Computed values

r2SCAN gives Sc4AgGa2In in R-3m (at 16 GPa) a change in volume of -13.39 %. HSE06 predicts that Ba2Sc2O5 in P4/mmm, tetragonal (pressurized to 3 GPa) has a change in volume of -2.463 %.